First-principles data

Q: What does DFT (PBEsol) give for Ti2Ru4AgAl3 (P4mm)?
A: The lowest q = 0 optical phonon frequency ν_opt (minus sign if imaginary) is 68.49 cm-1, the basal-plane resistivity due to electron-phonon scattering at room temperature is 16.27 uOhm cm, the ρc (phonon-limited, 300 K) is 62.55 uOhm cm, the electron-phonon coupling constant λ is 0.289 and the mean free path of electrons at room temperature is 9.418 nm.

Task: estimate the MACE-MPA-0 (machine-learned potential) result for scandium niobate (#12) (ε_biax = +1.6% in the (001) plane).
Answer: lowest q = 0 optical phonon frequency ν_opt (minus sign if imaginary) 48.05 cm-1

Task: estimate the PET-OMat-S (machine-learned potential) result for sodium silver iodide (NaAg4I5) (#139).
Answer: lowest q = 0 optical phonon frequency ν_opt (minus sign if imaginary) 18.82 cm-1

Task: estimate the DFT (r2SCAN) result for Ba1 O6 S2 Sr1 (#148) (constrained to the BaSrSe2O6 lattice).
Answer: lowest q = 0 optical phonon frequency ν_opt (minus sign if imaginary) 54.83 cm-1, average electronic part of the relative permittivity 2.737, directionally averaged long-wavelength refractive index 1.654 and birefringence (ne − no) -0.078

Q: What does DFT (r2SCAN) give for half-Heusler TiIrSb (F-43m) (at 2 GPa)?
A: The lowest q = 0 optical phonon frequency ν_opt (minus sign if imaginary) is 196.3 cm-1.

Q: What does vdW-DF3-opt2 give for Bi3O4I (P4/mmm)?
A: The lowest q = 0 optical phonon frequency ν_opt (minus sign if imaginary) is 54.95 cm-1.

Task: estimate the DFT (r2SCAN) result for intermetallic Au2Cu2Sn (#107).
Answer: lowest q = 0 optical phonon frequency ν_opt (minus sign if imaginary) 47.20 cm-1

Q: What does DFT (PBEsol) give for Nb1 O7 Sc2 Si1 (#8) (constrained to the Sc2NbVO7 lattice)?
A: The lowest q = 0 optical phonon frequency ν_opt (minus sign if imaginary) is 93.13 cm-1.

Q: What does DFT (PBEsol) give for Ag1 Cu2 Sb1 Se4 (#121)?
A: The lowest q = 0 optical phonon frequency ν_opt (minus sign if imaginary) is 33.25 cm-1, the average lattice thermal conductivity at room temperature is 1.634 W/mK, the lattice thermal conductivity perpendicular to the c axis at room temperature is 1.774 W/mK, the κL,c(300 K) is 1.355 W/mK and the orientation-averaged phonon thermal conductivity at room temperature for isotopically pure material is 1.640 W/mK.

Q: What does DFT (r2SCAN) give for PbCd3S4 (Cm) (+1% biaxial strain in the (100) plane)?
A: The lowest q = 0 optical phonon frequency ν_opt (minus sign if imaginary) is 32.40 cm-1.

Q: What does DFT (PBEsol) give for stranskiite (CuZn2As2O8)?
A: The lowest q = 0 optical phonon frequency ν_opt (minus sign if imaginary) is 89.84 cm-1.

Q: What does DFT (LDA) give for Ba2AgSb (R3m)?
A: The lowest q = 0 optical phonon frequency ν_opt (minus sign if imaginary) is 60.76 cm-1.

Task: estimate the PET-OMat-S (machine-learned potential) result for Hg1 Pb2 Se1 Te3 Zn1 (#25).
Answer: lowest q = 0 optical phonon frequency ν_opt (minus sign if imaginary) 17.68 cm-1

Q: What does PET-OMat-S (machine-learned potential) give for GdIr2Ga2 (I4/mmm) (+2% uniaxial strain along [001], other dimensions held)?
A: The lowest q = 0 optical phonon frequency ν_opt (minus sign if imaginary) is 58.00 cm-1.

Q: What does PET-OMAD-S (machine-learned potential) give for intermetallic ScPt2In (#123)?
A: The lowest q = 0 optical phonon frequency ν_opt (minus sign if imaginary) is 81.14 cm-1.

Q: What does MACE-MPA-0 (machine-learned potential) give for intermetallic Hf2PdAl3 (#166)?
A: The lowest q = 0 optical phonon frequency ν_opt (minus sign if imaginary) is 94.34 cm-1.